Computed values

Q: What does r2SCAN+rVV10 give for rhombohedral rubidium beryllium plutonium chloride (RbBe2PuCl8) (space group R-3, rhombohedral)?
A: The me* in the ab plane is 24 m₀.

Task: estimate the r2SCAN+rVV10 result for monoclinic Rb4Zr6CCl18 (space group C2/m, monoclinic).
Answer: me* (16° from a*) 8.1 m₀, electron effective mass along [010] 16 m₀ and electron effective mass me* at 16° from c 33 m₀

Task: estimate the r2SCAN meta-GGA result for monoclinic zinc palladium scandium oxide (ZnPdScO4) (space group C2/c, monoclinic).
Answer: electron effective mass at 18° from [101] 0.54 m₀, electron effective mass at 7° from [10−1] 0.70 m₀ and electron effective mass along [010] 0.87 m₀

Q: What does r2SCAN+rVV10 give for CdCN3H6I3 (space group Cc)?
A: The electron effective mass along [010] is 0.32 m₀, the me* (4° from a*) is 0.36 m₀ and the electron effective mass me* at 4° from c is 0.76 m₀.

Task: estimate the r2SCAN+rVV10 result for tetragonal Pd2SeBr2 (space group I41/amd, tetragonal).
Answer: me* in the ab plane 1.9 m₀ and electron effective mass along c 0.45 m₀

Task: estimate the r2SCAN+rVV10 result for trigonal thallium plutonium bromide (Tl2PuBr6) (space group P-31m, trigonal).
Answer: electron effective mass along c 11 m₀

Task: estimate the r2SCAN+rVV10 result for monoclinic Ge(NH2)2F2 (space group C2/m, monoclinic).
Answer: electron effective mass along [010] 0.30 m₀, electron effective mass at 11° from [101] 0.47 m₀ and electron effective mass me* at 23° from c 0.58 m₀

Q: What does r2SCAN+U give for monoclinic manganese indium oxide (MnInO3) (space group P21/m, monoclinic)?
A: The electron effective mass along [010] is 0.42 m₀, the effective electron mass at 6° to the ab-plane normal is 0.43 m₀ and the effective electron mass at 6° to the a direction is 0.99 m₀.

Q: What does r2SCAN+U+rVV10 give for monoclinic potassium sodium iron chloride (KNaFeCl4) (space group P21, monoclinic)?
A: The effective electron mass in the a direction is 15 m₀ and the electron effective mass along [010] is 26 m₀.

Task: estimate the r2SCAN+rVV10 result for monoclinic C14H19N2O2 (space group Cc, monoclinic).
Answer: electron effective mass me* at 4° from c 15 m₀, electron effective mass along [010] 22 m₀ and me* (4° from a*) 47 m₀

Task: estimate the r2SCAN+U result for triclinic Cu2NiMn3(PO4)6 (space group P1, triclinic).
Answer: electron effective mass at 7° from [10−1] 6.4 m₀ and effective electron mass at 21° to the b* axis 35 m₀

Q: What does r2SCAN+rVV10 give for monoclinic cesium potassium titanium selenide (CsKTiSe3) (space group C2/m, monoclinic)?
A: The electron effective mass along [010] is 1.4 m₀ and the effective electron mass at 4° to the ab-plane normal is 25 m₀.

Q: What does r2SCAN meta-GGA give for tetragonal RbNa2BN2 (space group I4/mmm, tetragonal)?
A: The me* in the ab plane is 0.36 m₀ and the electron effective mass along c is 0.56 m₀.

Task: estimate the r2SCAN meta-GGA result for monoclinic LaTcO4Br (space group C2/m, monoclinic).
Answer: effective electron mass in the a direction 2.7 m₀, electron effective mass along [010] 5.0 m₀ and effective mass of electrons along the ab-plane normal 18 m₀

Task: estimate the r2SCAN+rVV10 result for Cs4K3NaCl8 (space group R-3m).
Answer: me* in the ab plane 0.43 m₀ and electron effective mass along c 0.49 m₀

Task: estimate the r2SCAN+rVV10 result for orthorhombic cesium strontium arsenide (CsSrAs) (space group Pnma, orthorhombic).
Answer: electron effective mass along c 0.42 m₀, electron effective mass along [010] 0.53 m₀ and effective electron mass in the a direction 0.71 m₀

Q: What does r2SCAN meta-GGA give for monoclinic gold scandium oxide (Au2ScO4) (space group C2/c, monoclinic)?
A: The effective electron mass at 12° to the ab-plane normal is 2.5 m₀, the electron effective mass along [010] is 3.7 m₀ and the effective electron mass at 12° to the a direction is 3.8 m₀.

Q: What does r2SCAN+rVV10 give for trigonal zirconium molybdenum oxide (ZrMo2O8) (space group P-3m1, trigonal)?
A: The me* in the ab plane is 0.68 m₀ and the electron effective mass along c is 11 m₀.

Task: estimate the r2SCAN+rVV10 result for monoclinic C5H6S4 (space group C2/c, monoclinic).
Answer: conduction-band effective mass along the bc-plane normal 5.2 m₀, electron effective mass along c 8.5 m₀ and electron effective mass along [010] 21 m₀

Task: estimate the r2SCAN meta-GGA result for monoclinic Sn(SO4)2 (space group P21/c, monoclinic).
Answer: effective electron mass at 18° to the ab-plane normal 0.63 m₀, electron effective mass along [010] 0.67 m₀ and effective electron mass at 18° to the a direction 0.68 m₀

Task: estimate the r2SCAN+U result for orthorhombic potassium indium chromium fluoride (KIn2CrF6) (space group Pnnm, orthorhombic).
Answer: electron effective mass along [010] 1.1 m₀, effective electron mass in the a direction 1.5 m₀ and electron effective mass along c 1.5 m₀

Task: estimate the r2SCAN+U result for monoclinic manganese platinum oxide (MnPtO4) (space group P21/c, monoclinic).
Answer: electron effective mass me* at 18° from c 0.76 m₀, electron effective mass along [010] 0.83 m₀ and me* (18° from a*) 2.5 m₀

Q: What does r2SCAN+rVV10 give for tetragonal Ca2MgO2Br2 (space group I4/mmm, tetragonal)?
A: The me* in the ab plane is 1.1 m₀ and the electron effective mass along c is 0.52 m₀.

Q: What does r2SCAN meta-GGA give for Ga3AlN4 (space group Cm)?
A: The me* (7° from a*) is 0.22 m₀, the electron effective mass along [010] is 0.23 m₀ and the electron effective mass me* at 7° from c is 0.24 m₀.